Calculated properties

With r2SCAN+rVV10, we obtain for ThSbSe (space group P4/nmm) a conventional cell volume (Z = 2) of 159.4 Å³.
With r²SCAN, we obtain for tetragonal PdNi<sub>3</sub> (space group I4/mmm) a unit-cell volume (Z = 4) of 187.8 Å³ and a volume per atom of 11.74 Å³.
With PBEsol, we obtain for keatite (SiO<sub>2</sub>) a cell volume of 516.3 Å³ and a number of formula units Z of 12.
Calculations on rhombohedral Mo<sub>3</sub>PdSe<sub>8</sub> (space group R-3) with MACE-MPA-0 (machine-learned potential) yield a cell volume (hexagonal axes, 36 atoms) of 703.7 Å³.
With r2SCAN+rVV10, we obtain for TlInS<sub>2</sub>-III (space group P6<sub>3</sub>/mmc) a cell volume of 189.6 Å³ and a number of formula units Z of 2.
Calculations on monoclinic Zn<sub>2</sub>I<sub>5</sub>Cl (space group P2<sub>1</sub>/m) with r2SCANh yield a unit-cell volume of 626.1 Å³ and a number of formula units Z of 2.
With r²SCAN, we obtain for marcasite RuP<sub>2</sub> a unit-cell volume of 87.34 Å³ and a number of atoms in the cell of 6.
With r²SCAN, we obtain for RhIrAl2 (space group P4/mmm) a volume of the unit cell of 53.24 Å³, a number of formula units Z of 1 and a volume per atom of 13.31 Å³.
Calculations on cubic Sc<sub>2</sub>O<sub>3</sub> (space group Ia-3) with r2SCAN+D3 yield a unit-cell volume (Z = 16) of 943.2 Å³.
With PBEsol, we obtain for tetragonal ScSe<sub>2</sub> (space group P4/nmm) a unit-cell volume (Z = 2) of 118.0 Å³.
Calculations on hexagonal HfAuGa (space group P-62m) with optB88-vdW yield a unit cell volume (Z = 3) of 166.1 Å³ and a volume per atom of 18.46 Å³.
Calculations on Pt2Sn4Bi3 (space group R-3m) with r²SCAN yield a conventional cell volume (hexagonal axes, 27 atoms) of 725.5 Å³ and a volume per atom of 26.87 Å³.
With SCAN+rVV10, we obtain for trigonal AsP (space group P-3m1) a volume of the conventional unit cell of 95.70 Å³ and a number of formula units Z of 2.
With r²SCAN, we obtain for cubic Sc<sub>2</sub>AgIn (space group Fm-3m) a unit cell volume of 340.5 Å³, a number of formula units Z of 4 and a volume per atom of 21.28 Å³.
With LDA, we obtain for cubic Y<sub>4</sub>P<sub>3</sub>Bi (space group Pm-3m) a volume of the conventional unit cell (8 atoms) of 187.7 Å³.
With r²SCAN, we obtain for zinc-blende CdTe (space group F-43m) a cell volume V of 282.1 Å³ and a number of atoms in the cell of 8.
Calculations on SrAs (space group P-62m) with r²SCAN yield a conventional cell volume of 371.5 Å³ and a number of formula units Z of 6.
With r2SCAN+D3(BJ), we obtain for cubic Cs<sub>2</sub>NaInH<sub>6</sub> (space group Fm-3m) a volume of the conventional unit cell of 677.4 Å³ and a number of formula units Z of 4.
With r²SCAN, we obtain for monoclinic LaTiNbO<sub>6</sub> (space group Cm) a conventional cell volume (18 atoms) of 250.0 Å³ and a volume per atom of 13.89 Å³.
Calculations on orthorhombic Rh<sub>4</sub>Ni<sub>2</sub>Pd<sub>3</sub> (space group Immm) with MACE-MPA-0 (machine-learned potential) yield a unit cell volume (18 atoms) of 251.4 Å³.
Calculations on tetragonal ordered Mg<sub>0.5</sub>Zn<sub>0.5</sub>O (space group P-4m2) with MACE-MPA-0+D3(BJ) (machine-learned potential) yield a cell volume (8 atoms) of 96.33 Å³.
Calculations on orthorhombic RuBe<sub>4</sub> (space group Cmcm) with PBEsol yield a cell volume of 179.8 Å³ and a number of formula units Z of 4.
With PBEsol, we obtain for tetragonal ErTiGe (space group P4/nmm) a unit cell volume (Z = 2) of 122.2 Å³.
Calculations on trigonal Cd<sub>2</sub>STe (space group P3m1) with r²SCAN yield a cell volume V of 241.5 Å³ and a number of formula units Z of 2.
Calculations on cubic GaCdBi<sub>2</sub> (space group Fm-3m) with LDA yield a volume of the conventional unit cell (16 atoms) of 403.1 Å³.
With PBE, we obtain for orthorhombic Fe<sub>2</sub>AuGe<sub>2</sub> (space group Pmma) a cell volume V (Z = 2) of 150.8 Å³.
Calculations on cubic CsFePdF<sub>6</sub> (space group F-43m) with r2SCAN+U yield a cell volume of 578.2 Å³, a number of formula units Z of 4 and a volume per atom of 16.06 Å³.
Calculations on tetragonal FeSe (space group I4/mmm) with r2SCAN+rVV10 yield a volume of the conventional unit cell of 198.7 Å³, a number of formula units Z of 4 and a volume per atom of 24.84 Å³.
With PBEsol, we obtain for rhombohedral BaAg<sub>2</sub>Al (space group R-3m) a unit cell volume (hexagonal axes, Z = 3) of 310.7 Å³.
With r2SCAN+rVV10, we obtain for rhombohedral Pd<sub>3</sub>IrSe<sub>8</sub> (space group R-3m) a cell volume V (hexagonal axes) of 775.8 Å³, a number of formula units Z of 3 and a volume per atom of 21.55 Å³.
With PBEsol+D3(BJ), we obtain for hexagonal LaBr<sub>3</sub> (space group P6<sub>3</sub>/mmc) a unit cell volume of 218.6 Å³ and a number of atoms in the cell of 8.
Calculations on tetragonal Ca<sub>2</sub>Pb<sub>3</sub>Bi<sub>2</sub>O<sub>2</sub> (space group P-4m2) with vdW-DF-cx yield a cell volume of 235.8 Å³ and a number of atoms in the cell of 9.